Simulation summary

We ran r2SCAN with spin–orbit coupling on electrons in Zn3Ta2O8 (space group C2/c) and found that its highest power factor over relaxation time (300 K) is 5.6 ×10¹⁰ W/(m K² s), its highest power factor over relaxation time (600 K) is 14 ×10¹⁰ W/(m K² s) and its highest power factor over relaxation time (900 K) is 19 ×10¹⁰ W/(m K² s). We ran r2SCAN+rVV10 with HSE06 band edges on orthorhombic V₂MoO₈ (010) on a cubic Si (110) substrate and found that its valence offset (film less substrate) is -0.94 eV and its conduction offset (film less substrate) is -0.11 eV.